CsFeAl2F9 (C2/c, no. 15) by r2SCAN -> volume of the unit cell 676.0 Å³, number of atoms in the cell 52
Mg3PdAl3SnGe (P-6, no. 174) by MACE-MPA-0 (machine-learned potential) -> volume of the unit cell (9 atoms) 172.7 Å³
CdPo (F-43m) by r2SCAN -> volume of the unit cell 307.3 Å³, number of atoms in the cell 8, volume per atom 38.41 Å³
LaInSiS4 (Pna21, no. 33) by r2SCAN -> volume of the unit cell 751.8 Å³, number of atoms in the cell 28
elpasolite Rb2NaCrF6 by r2SCAN+U -> volume of the unit cell (Z = 4) 592.4 Å³
NiB3 (I4/mmm, no. 139) by r2SCAN -> volume of the unit cell 116.3 Å³, number of atoms in the cell 16
Li3As (P6/mmm) by PBE -> volume of the unit cell 86.70 Å³, number of formula units Z 1
Sc3Al2GaN6 (P3m1, no. 156) by rev-vdW-DF2 -> volume of the unit cell (12 atoms) 151.5 Å³, volume per atom 12.62 Å³
Ba12Al2Zn (I4/m) by PET-OMAD-S (machine-learned potential) -> volume of the unit cell 1427 Å³, number of atoms in the cell 30
Pb10Mg2Te3Se6S3 (I4/mmm, no. 139) by PBEsol -> volume of the unit cell 1346 Å³, number of formula units Z 2, volume per atom 28.03 Å³
Ti2CN (R-3m) by PBEsol -> volume of the unit cell (hexagonal axes, 12 atoms) 115.1 Å³
CsTlF3 (Fm-3m, no. 225) by PBE -> volume of the unit cell (40 atoms) 929.6 Å³
Hg2AgAlS4 (I-42m) by PBEsol -> volume of the unit cell (16 atoms) 367.8 Å³, volume per atom 22.99 Å³
HfNbV4 (F-43m) by PET-OMat-S (machine-learned potential) -> volume of the unit cell (24 atoms) 377.8 Å³
LaYInZn (F-43m, no. 216) by PBEsol+SOC -> volume of the unit cell (16 atoms) 413.9 Å³
LaZn2Al2 (P4/mmm) by r2SCAN -> volume of the unit cell (5 atoms) 98.92 Å³
BaCuO2 (Cmmm) by vdW-DF-cx -> volume of the unit cell 240.0 Å³, number of atoms in the cell 16
La2SnSe (R-3m, no. 166) by r2SCAN -> volume of the unit cell (hexagonal axes) 390.0 Å³, number of formula units Z 3, volume per atom 32.50 Å³
tetragonal CsO2 (I4/mmm, no. 139) by vdW-DF3-opt2 -> volume of the unit cell 135.2 Å³, number of atoms in the cell 6
W2SeS2Cl (Pmm2) by r2SCAN+rVV10 -> volume of the unit cell (6 atoms) 109.9 Å³
La2BiSn3O6Br3 (Cm) by PBEsol -> volume of the unit cell (Z = 2) 572.8 Å³, volume per atom 19.09 Å³
Cu2SiSeS2 (Imm2) by HSE06 -> volume of the unit cell (Z = 2) 227.2 Å³
Sc3BN (R-3m, no. 166) by r2SCAN -> volume of the unit cell (hexagonal axes, Z = 6) 455.7 Å³, volume per atom 15.19 Å³
SnSiC2 (P-6m2, no. 187) by LDA -> volume of the unit cell 64.76 Å³, number of formula units Z 1, volume per atom 16.19 Å³
AgCdGaTe3 (C2221) by r2SCAN -> volume of the unit cell 770.9 Å³, number of atoms in the cell 24
rock-salt RbCl by PBE -> volume of the unit cell 303.8 Å³, number of atoms in the cell 8
CsNaCdS2 (I-4m2, no. 119) by SCAN+rVV10 -> volume of the unit cell (Z = 2) 272.5 Å³
In4Ge4Te3S (Pm, no. 6) by rev-vdW-DF2 -> volume of the unit cell (12 atoms) 364.2 Å³
ScGe2GaSe5 (P3m1, no. 156) by rVV10 -> volume of the unit cell (Z = 1) 214.3 Å³, volume per atom 23.81 Å³
BiTaO4 (Pnc2, no. 30) by MACE-MPA-0+D3(BJ) (machine-learned potential) -> volume of the unit cell 166.3 Å³, number of atoms in the cell 12, volume per atom 13.86 Å³
zinc-blende LiI (F-43m) by rSCAN -> volume of the unit cell 265.8 Å³, number of atoms in the cell 8
WMoN2 (Pmm2, no. 25) by RPBE -> volume of the unit cell 41.80 Å³, number of atoms in the cell 4